DFT results

[PET-OMat-S (machine-learned potential)] HfZrNb2Si4 (Pmmm): unit cell volume = 135.9 Å³, number of formula units Z = 1
[r²SCAN] KLiHfTe₃ (#63): unit cell volume (24 atoms) = 728.2 Å³
[r²SCAN+rVV10] Au₂SbAsTe₂ (#14): unit cell volume (24 atoms) = 626.4 Å³
[PET-MAD-S 1.6 (machine-learned potential)] NbTaGa₆ (#12): unit cell volume = 249.1 Å³, number of formula units Z = 2, volume per atom = 15.57 Å³